First-principles data

| crystal | symmetry | case | functional | remark | calculated energy gap [eV] | experimental value |
|---|---|---|---|---|---|---|
| C15H13ClNO2PSe | P-1 | - | DFT-HSE06 | - | 3.8 | - |
| PbSnSeS | Pmm2 | under biaxial strain of +3% in the (100) plane | DFT-HSE06 | - | 0.2 | - |
| ZrSnPt2Se8 | P1 | +2% biaxial strain in the (001) plane | GW (G₀W₀@r2SCAN) | - | 1.2 | - |
| TiTaRh6 | P4/mmm | - | DFT-r2SCAN | - | 0.0 | - |
| Cs2NaAlH6 | Fm-3m | - | DFT-HSE06 | - | 3.2 | - |
| K2CaBr4 | I4/mmm | - | DD-PBE0 | - | 6.7 | - |
| Cd2Si2AsP3 | C2 | - | DD-r2SCANH with spin-orbit coupling | - | 2.0 | - |
| Se2IBr | C2/c | - | DFT-HSE06 | - | 1.1 | - |
| TaNiTe2 | Pmna | - | DFT-r2SCAN | - | 0.0 | - |
| Ag6CrSiO8 | I41/amd | - | DFT-HSE06 | - | 0.7 | - |
| fluorite CaF2 | - | applied [001]–[110] shear of +2.25% | SCAN | - | 7.9 | unstrained CaF2 (Fm-3m): band gap = 12.5 eV |
| LiErSe2 | R-3m | - | DFT-HSE06 | 4f levels left out | 2.4 | - |